Simulation summary

Within r²SCAN, K₃La(AsO₄)₂ in P2₁ is found to have a wavenumber of the most intense infrared band of 798 cm^-1, an integrated molar absorption coefficient of the strongest IR band of 1193 km/mol, a total intensity of the IR-active modes of 7057 km/mol and a highest polar longitudinal optical phonon frequency of 892 cm^-1.
Mg₂Cr₃TiS₈ in R3̄m was studied in r²SCAN and HSE06, where its wavenumber of the most intense infrared band equals 292 cm^-1, its integrated molar absorption coefficient of the strongest IR band equals 1523 km/mol, its total intensity of the IR-active modes equals 5487 km/mol and its highest polar longitudinal optical phonon frequency equals 415 cm^-1.
Sm₂O₂(CN₂) in P3̄m1 was studied in r²SCAN, where its wavenumber of the most intense infrared band equals 2117 cm^-1, its integrated molar absorption coefficient of the strongest IR band equals 3961 km/mol, its total intensity of the IR-active modes equals 7885 km/mol and its highest polar longitudinal optical phonon frequency equals 2214 cm^-1.
K₂TiSi₃O₉ in P6₃/m was studied in r²SCAN, where its wavenumber of the most intense infrared band equals 959 cm^-1, its integrated molar absorption coefficient of the strongest IR band equals 3993 km/mol, its total intensity of the IR-active modes equals 14884 km/mol and its highest polar longitudinal optical phonon frequency equals 1133 cm^-1.
Within r²SCAN, Ba₂HfZrO₆ in Fm3̄m is found to have a wavenumber of the most intense infrared band of 190 cm^-1, an integrated molar absorption coefficient of the strongest IR band of 6384 km/mol, a total intensity of the IR-active modes of 12705 km/mol and a highest polar longitudinal optical phonon frequency of 686 cm^-1.
Within r²SCAN, Ba2GaTaO6 in Fm-3m is found to have a wavenumber of the most intense infrared band of 214 cm^-1, an integrated molar absorption coefficient of the strongest IR band of 6048 km/mol, a total intensity of the IR-active modes of 10870 km/mol and a highest polar longitudinal optical phonon frequency of 671 cm^-1.
SrCa₈Sb₆ in R3̄ was studied in r²SCAN+rVV10 and r²SCAN, where its wavenumber of the most intense infrared band equals 189 cm^-1, its integrated molar absorption coefficient of the strongest IR band equals 1557 km/mol, its total intensity of the IR-active modes equals 3834 km/mol and its highest polar longitudinal optical phonon frequency equals 222 cm^-1.
Sr7CaRh2O12 in R32 was studied in PBEsol+U, where its wavenumber of the most intense infrared band equals 449 cm^-1, its integrated molar absorption coefficient of the strongest IR band equals 3085 km/mol, its total intensity of the IR-active modes equals 15140 km/mol and its highest polar longitudinal optical phonon frequency equals 565 cm^-1.
LaMnGaO₅ in Pbam was studied in r²SCAN+U and HSE06, where its wavenumber of the most intense infrared band equals 417 cm^-1, its integrated molar absorption coefficient of the strongest IR band equals 1283 km/mol, its total intensity of the IR-active modes equals 7122 km/mol and its highest polar longitudinal optical phonon frequency equals 722 cm^-1.
Within r²SCAN+U and HSE06, CrWO₃ in P2₁/c is found to have a wavenumber of the most intense infrared band of 448 cm^-1, an integrated molar absorption coefficient of the strongest IR band of 629 km/mol, a total intensity of the IR-active modes of 3823 km/mol and a highest polar longitudinal optical phonon frequency of 702 cm^-1.
Within r²SCAN, CaPdSeO₆ in P312 is found to have a wavenumber of the most intense infrared band of 510 cm^-1, an integrated molar absorption coefficient of the strongest IR band of 2722 km/mol, a total intensity of the IR-active modes of 5433 km/mol and a highest polar longitudinal optical phonon frequency of 710 cm^-1.
PtGaTaO₆ in P4₂nm was studied in r²SCAN, where its wavenumber of the most intense infrared band equals 559 cm^-1, its integrated molar absorption coefficient of the strongest IR band equals 2836 km/mol, its total intensity of the IR-active modes equals 9628 km/mol and its highest polar longitudinal optical phonon frequency equals 828 cm^-1.
Within r²SCAN, BaSn₂O₃ in C2/c is found to have a wavenumber of the most intense infrared band of 415 cm^-1, an integrated molar absorption coefficient of the strongest IR band of 1329 km/mol, a total intensity of the IR-active modes of 4465 km/mol and a highest polar longitudinal optical phonon frequency of 673 cm^-1.
CaAg2SnS4 in I-42m was studied in r²SCAN+rVV10 and r²SCAN, where its wavenumber of the most intense infrared band equals 223 cm^-1, its integrated molar absorption coefficient of the strongest IR band equals 642 km/mol, its total intensity of the IR-active modes equals 2142 km/mol and its highest polar longitudinal optical phonon frequency equals 376 cm^-1.
CH₃N₄NaO₂ in P2₁/c was studied in r²SCAN+rVV10 and r²SCAN, where its wavenumber of the most intense infrared band equals 2910 cm^-1, its integrated molar absorption coefficient of the strongest IR band equals 2765 km/mol, its total intensity of the IR-active modes equals 8406 km/mol and its highest polar longitudinal optical phonon frequency equals 3692 cm^-1.
Na₃Co(CO₃)₂Cl in Fd3̄ was studied in r²SCAN+U and HSE06, where its wavenumber of the most intense infrared band equals 1421 cm^-1, its integrated molar absorption coefficient of the strongest IR band equals 3825 km/mol, its total intensity of the IR-active modes equals 7651 km/mol and its highest polar longitudinal optical phonon frequency equals 1512 cm^-1.